Computed values

formula; space group; functional; result
SrCa2O3; P-3m1; DFT-r2SCAN; "conventional cell volume 89.22 Å³; number of formula units Z 1"
TiNb; I41/amd; MACE-MPA-0 (machine-learned potential); volume of the unit cell (Z = 8) 280.9 Å³
MnFe4Al; Pmma; DFT-r2SCAN; "cell volume 147.7 Å³; number of atoms in the cell 12"
Mg2SnS4; I-4; DFT-r2SCAN; conventional cell volume (Z = 2) 346.5 Å³
LaYHf2O7; Imma; SevenNet-l3i5 (machine-learned potential); unit-cell volume (44 atoms) 607.5 Å³
Ba2CoAl; R3m; DFT-PBEsol; "conventional cell volume (hexagonal axes) 402.7 Å³; number of atoms in the cell 12"
HfVNb2N2; Amm2; DFT-r2SCAN; "unit cell volume 159.3 Å³; number of atoms in the cell 12; volume per atom 13.28 Å³"
orthorhombic BaSi2; -; PET-OMat-S (machine-learned potential); "volume of the unit cell 713.8 Å³; number of formula units Z 8; volume per atom 29.74 Å³"